formula; symmetry; method; result
K2Sc2Sb2O; I4/mmm; r2SCAN+rVV10; "unit cell volume (Z = 2) 359.4 Å³; volume per atom 25.67 Å³"
Li6CuB4O10; P-1; r2SCAN+U; "unit cell volume 589.0 Å³; number of formula units Z 3"
Zr4Ru3Rh; Pmmm; r2SCAN meta-GGA; unit cell volume (8 atoms) 139.1 Å³
K5SiN3; P21/m; r2SCAN meta-GGA; "unit-cell volume 2411 Å³; number of atoms in the cell 72"
Y3BiP2; P-3m1; r2SCAN+rVV10; "volume of the unit cell 151.1 Å³; number of atoms in the cell 6; volume per atom 25.19 Å³"
CsLiBe2I3BrCl2; P1; r2SCAN+rVV10; "unit-cell volume 305.4 Å³; number of formula units Z 1; volume per atom 30.54 Å³"
ordered In0.5Ga0.5P0.25Sb0.75; R3m; PET-OMAD-S (machine-learned potential); "unit cell volume (hexagonal axes) 702.0 Å³; number of atoms in the cell 24"
V3Cr5; Cmmm; DFT (PBEsol); volume of the unit cell (Z = 2) 187.1 Å³
BaCuPF; P4/nmm; HSE06 hybrid DFT; cell volume V (Z = 2) 155.8 Å³
RbLaReTcO6; C2/m; HSE06 hybrid DFT; unit cell volume (Z = 4) 503.2 Å³
TiAlN2; P3m1; MACE-MPA-0 (machine-learned potential); "volume of the conventional unit cell (12 atoms) 135.3 Å³; volume per atom 11.27 Å³"
SnBi2Te4; I-4m2; GFN1-xTB (tight binding); "cell volume 424.3 Å³; number of atoms in the cell 14; volume per atom 30.31 Å³"